Calculated properties

Compound, Symmetry, Functional, Density of states at the Fermi level [per eV per atom]
La6CO2N3, C2/m, r²SCAN, 0.18
Cr3Hf2Si, P63/mmc, r²SCAN, 0.81
BiSn2Au, Cmcm, r²SCAN+rVV10, 0.36
Pd3NiTiZrHfAs4, Pm, r²SCAN, 0.11
Zn6PdRh5, Cmmm, r²SCAN, 0.43
Mg2Ni2PtZn5, P4/mbm, r²SCAN, 0.29
AlNi3Mg2, P63/mmc, r²SCAN, 0.44
ScPd4Au4, I4/mmm, r²SCAN, 0.33
Ti6InSi, P-6m2, r²SCAN, 0.64
CuIr5Sc6, Cmmm, r²SCAN, 0.41
Sn2Zn4Zr3, C2/m, r²SCAN, 0.19
Fe4NbTi3, P4/mmm, r²SCAN, 0.68
ScGeSi, Cmcm, r²SCAN, 0.34
Zr6C5, P3112, r²SCAN, 0.25
Y2LaSb3, P-3m1, r²SCAN+rVV10, 0.11
InZn8Cu4, I4/mmm, r²SCAN, 0.28
Zr5Pt, P4/mmm, r²SCAN, 1.09
Cr3RhP4, Pm, r²SCAN, 0.48
Sc4BiAsTe2, P2/m, r²SCAN, 0.54
SnSc2YN, P4/mmm, r²SCAN, 0.68
Ru4TaSc3, I4/mmm, r²SCAN, 0.42
Y2Pt2In, P4/mbm, r²SCAN, 0.59
CaSb3, P-1, r²SCAN+rVV10, 0.046
Pd2Ca3Sb3, Cmcm, r²SCAN, 0.26